DFT results

compound; space group; theory; result
GeNTe; Cm; r²SCAN+rVV10 shifted to the HSE06 gap; "refractive index along c* at a wavelength of 589 nm 2.68; refractive index at 589 nm for light polarized along a 3.36; refractive index along the b axis at 589 nm 3.36"
Y5Si3; P63/mcm; r²SCAN; "plasma frequency 1.7 eV; ⟨v_F²⟩^(1/2) 0.23 ×10⁶ m/s; ħω_ln 13 meV; coupling-weighted RMS phonon energy 19 meV; λ⟨(ħω)²⟩ 110 meV²; phonon energy at 50% of the integrated e-ph coupling strength λ 14 meV"